Q: What does r2SCAN give for the (010) surface plane of Cu2HgGeSe3S in #8 (remark: on (010), next to Cu)?
A: The barrier to splitting adsorbed H2 in r2SCAN is 0.79 eV, the barrier to splitting gaseous H2 in r2SCAN is 0.73 eV and the transition-state energy for splitting H2 in r2SCAN is 0.73 eV.